| formula | symmetry | system | method | result |
|---|---|---|---|---|
| (11-20) Cu3NbSeS3 surface | R3m | outermost layer a half-occupied layer of Cu2S2, subsurface CuNbSeS, from the bulk band edges | r2SCAN | surface ionization energy 5.0 eV |
| 1L-MoTe2/1L-HfSe2 | - | - | r2SCAN+rVV10 with HSE06 band edges | electron barrier from the lower sheet into the upper 0.950 eV |
| double perovskite NaBa2ReO6 | - | - | r2SCAN | distance to the next valence band 0.00 eV |
| CsK2VBr8 | P2/m | - | r2SCAN+rVV10 | spin polarisation at Fermi level 76 % |
| Mg5CdS6 | C2/m | In on Cd's site, in the growth that favours it most | r2SCAN with HSE06 band edges | formation energy with Fermi level at valence band top (charge +1) -1.75 eV; formation energy with Fermi level at valence band top (charge -1) 3.47 eV |
| LiTl2CuSiTe4 | Cm | - | r2SCAN+rVV10 | volume 28 Å³ per atom |
| Zr4MnCu | I422 | (111) surface | r2SCAN | surface energy 1.7 J/m² |
| K3Y3ZrSe8 | R-3m | - | r2SCAN+rVV10 | hole mass (in the ab plane) 0.49 m_e; hole mass (along c) 6.7 m_e |